- calcium copper rhodium oxide CaCuRhO4 (space group No. 74), (101)-oriented surface, Cu termination above Ca: r²SCAN WF 2.8 eV
- Ga (space group Cmce), (100) surface: r²SCAN WF 4.5 eV; vs experiment: Ga (Cmce): work function = 4.2 eV (metallic)
- Pd4BH3(010) (space group No. 55): r²SCAN WF 5.1 eV
- lanthanum palladium antimonide LaPdSb (space group No. 194), (10-12)-oriented surface: r²SCAN+rVV10 WF 3.3 eV
- Sr5V3O12(O2) (space group No. 176), (10-10)-oriented surface, Sr (out of Sr2O2) termination above O: r²SCAN WF 3.6 eV
- ordered Mg0.5Zn0.5Sc(110) (space group No. 99), 4.4 Å film: r²SCAN WF 3.3 eV
- MnPd12Bi3 (space group Im-3m), (110) surface: r²SCAN WF 4.3 eV
- LaZn2GaAl (space group Imm2), (112) surface, ending in Zn over LaZnAl: r²SCAN WF 3.6 eV
- yttrium rhodium silicide YRh3Si2 (space group No. 74), (110)-oriented surface, half a layer of Si termination above Rh: r²SCAN WF 4.7 eV
- Y3ScIn4 intermetallic, thin film exposing the (110) face, about 10 Å thick, with Zn for the outermost In: r²SCAN WF 3.5 eV
- SmAu3Al7 intermetallic (space group No. 167), (01-12)-oriented surface, half a layer of Al termination above Au: r²SCAN WF 4.3 eV
- Pb2Sn2SeTe3(010) (space group No. 12), 6.7 Å film: r²SCAN WF 4.2 eV
- RhGa3 (space group P42/mnm), (100) surface, ending in half a plane of Ga over 2 Ga and Rh: r²SCAN WF 4.3 eV
- Ti2NiAl3, (10-10) film, about 9 Å thick (on the ordered crystal's own axes), with Si for the outermost Al: HSE12 (remark: doubtful) WF 4.0 eV
- CaRuO3 (space group R-3c), (11-20) surface, 8.2 Å film: GGA-PBEsol WF 4.6 eV
- gold silver germanide Au6Ag2Ge (space group No. 65), (010)-oriented surface, 21.1 Å film: HSE WF 4.8 eV
- Zr2Fe3Ni intermetallic (space group No. 166), (10-17)-oriented surface: r²SCAN WF 3.7 eV
- barium vanadium oxide Ba12V4O19 (space group No. 12), (110)-oriented surface, 2 Ba (out of Ba4O) termination above O: r²SCAN WF 2.2 eV
- Nb4SiC2(130) (space group No. 63): r²SCAN WF 4.2 eV
- SrMgLaIn intermetallic, thin film exposing the (110) face, about 14 Å thick, with Hg for the outermost In: HSE WF 2.9 eV
- scandium boride ScB4 (space group No. 127), (100)-oriented surface, 10.4 Å film: GGA-PBEsol WF 4.3 eV
- CuAl2AsSe2 (space group I-4m2), (100) surface, 5.9 Å film: GGA-PBEsol (remark: doubtful) WF 4.8 eV
- hafnium sulfide Hf4S (space group No. 13), (001)-oriented surface, 8.6 Å film: r²SCAN WF 3.2 eV
- Sc3Pt2Ga3 intermetallic, thin film exposing the (10-10) face, about 12 Å thick (on the ordered crystal's own axes), with Ni for the outermost Pt: HSE WF 3.5 eV